{"formula": "NaLiCu2F8", "sg": "I422", "xc": "DFT (r2SCAN)", "principal EFG component V_zz at the Na site [×10²¹ V/m²]": 0.48, "(V_xx − V_yy)/V_zz at the Na site": 0.00, "size of the Na NMR quadrupolar coupling C_Q [MHz]": 1.21, "maximum sodium nuclear quadrupole resonance (NQR) frequency [MHz]": 0.605, "principal EFG component V_zz at the Li site [×10²¹ V/m²]": 0.021, "(V_xx − V_yy)/V_zz at the Li site": 0.00}
{"formula": "CaSn(PO4)2", "sg": "C2/c", "xc": "DFT (r2SCAN)", "principal EFG component V_zz at the P site [×10²¹ V/m²]": -3.30, "(V_xx − V_yy)/V_zz at the P site": 0.15}
{"formula": "CoB4O7", "sg": "Cmcm", "xc": "r2SCAN+U", "principal EFG component V_zz at the Co site [×10²¹ V/m²]": 7.52, "(V_xx − V_yy)/V_zz at the Co site": 0.37, "size of the Co NMR quadrupolar coupling C_Q [MHz]": 76.4, "maximum cobalt nuclear quadrupole resonance (NQR) frequency [MHz]": 16.1}
{"formula": "NaInGa2Br8", "sg": "P-3", "xc": "r2SCAN+rVV10", "principal EFG component V_zz at the Na site [×10²¹ V/m²]": -0.20, "(V_xx − V_yy)/V_zz at the Na site": 0.00, "size of the Na NMR quadrupolar coupling C_Q [MHz]": 0.513, "maximum sodium nuclear quadrupole resonance (NQR) frequency [MHz]": 0.257, "principal EFG component V_zz at the In site [×10²¹ V/m²]": -0.06, "(V_xx − V_yy)/V_zz at the In site": 0.00}
{"formula": "Y2O2Te", "sg": "P6_3/mmc", "xc": "DFT (r2SCAN)", "principal EFG component V_zz at the Te site [×10²¹ V/m²]": 15.2, "(V_xx − V_yy)/V_zz at the Te site": 0.00}
{"formula": "MnNi2Rh3", "sg": "Cmmm", "xc": "DFT (r2SCAN)", "principal EFG component V_zz at the Mn site [×10²¹ V/m²]": 0.69, "(V_xx − V_yy)/V_zz at the Mn site": 0.05, "size of the Mn NMR quadrupolar coupling C_Q [MHz]": 5.53, "maximum manganese nuclear quadrupole resonance (NQR) frequency [MHz]": 1.66, "principal EFG component V_zz at the Ni site [×10²¹ V/m²]": 0.50, "(V_xx − V_yy)/V_zz at the Ni site": 0.16}
{"formula": "La6SnP2Te3", "sg": "C2/m", "xc": "r2SCAN+rVV10", "principal EFG component V_zz at the Sn site [×10²¹ V/m²]": 1.67, "(V_xx − V_yy)/V_zz at the Sn site": 0.36, "principal EFG component V_zz at the P site [×10²¹ V/m²]": -0.51, "(V_xx − V_yy)/V_zz at the P site": 0.77}
{"formula": "La2NiFeO6", "sg": "C2/m", "xc": "r2SCAN+U", "principal EFG component V_zz at the La site [×10²¹ V/m²]": -9.30, "(V_xx − V_yy)/V_zz at the La site": 0.75, "size of the La NMR quadrupolar coupling C_Q [MHz]": 46.3, "maximum lanthanum nuclear quadrupole resonance (NQR) frequency [MHz]": 9.33, "principal EFG component V_zz at the Fe site [×10²¹ V/m²]": -0.51, "(V_xx − V_yy)/V_zz at the Fe site": 0.30}